[GGA-PBEsol] hexagonal CuMgSb in P6_3mc: unit cell volume (Z = 2) = 115.3 Å³
[r²SCAN] orthorhombic CaBaGe in Pnma: unit cell volume = 400.2 Å³, number of atoms in the cell = 12
[GGA-PBEsol] monoclinic SnNi2Y2 in P2/m: volume of the conventional unit cell (5 atoms) = 98.02 Å³
[r2SCAN+D3(BJ)] triclinic Ta2PtTe6 in P-1: unit-cell volume (Z = 1) = 244.0 Å³